First-principles data

Q: What does r2SCAN+rVV10 give for Y$_{3}$AsTe$_{2}$ (Immm, #71)?
A: The density of states at the Fermi energy including spin-orbit interaction is 0.41 per eV per atom.

Q: What does r2SCAN+rVV10 give for Cu2At3 (Imm2)?
A: The density of states at the Fermi energy including spin-orbit interaction is 0.50 per eV per atom.

Task: estimate the DFT-r2SCAN result for Ta$_{2}$Nb$_{4}$C$_{3}$S$_{3}$ (C2/c, #15).
Answer: density of states at the Fermi energy including spin-orbit interaction 0.43 per eV per atom and atomisation energy per atom including spin-orbit effects 6.91 eV per atom

Task: estimate the r2SCAN+rVV10 result for YAsTe (P4/nmm, #129).
Answer: density of states at the Fermi energy including spin-orbit interaction 0.34 per eV per atom

Task: estimate the DFT-r2SCAN result for Dy$_{5}$NiPb$_{3}$ (P6$_{3}$/mcm, #193).
Answer: density of states at the Fermi energy including spin-orbit interaction 0.78 per eV per atom

Task: estimate the DFT-r2SCAN result for HfPd$_{7}$P$_{2}$ (I4/mmm, #139).
Answer: density of states at the Fermi energy including spin-orbit interaction 0.36 per eV per atom

Task: estimate the DFT-r2SCAN result for HfVSn (P4/nmm, #129).
Answer: density of states at the Fermi energy including spin-orbit interaction 0.47 per eV per atom

Task: estimate the DFT-r2SCAN result for Sc$_{3}$Ir$_{4}$Ga (R$\bar{3}$m, #166).
Answer: density of states at the Fermi energy including spin-orbit interaction 0.02 per eV per atom

Q: What does DFT-r2SCAN give for Mo$_{2}$RhIr$_{5}$ (Amm2, #38)?
A: The density of states at the Fermi energy including spin-orbit interaction is 0.58 per eV per atom.

Q: What does r2SCAN+rVV10 give for Sr$_{6}$SbSe$_{4}$ (Cmcm, #63)?
A: The density of states at the Fermi energy including spin-orbit interaction is 0.02 per eV per atom.

Q: What does DFT-r2SCAN give for MgAg$_{2}$Au$_{6}$ (C2/m, #12)?
A: The density of states at the Fermi energy including spin-orbit interaction is 0.29 per eV per atom.

Q: What does r2SCAN+rVV10 give for CrRuSb6 (C2/m)?
A: The density of states at the Fermi energy including spin-orbit interaction is 0.51 per eV per atom.